Computed values

fluorite-type tin dioxide
functional: PBEsol
unit cell volume: 131.5 Å³
number of atoms in the cell: 12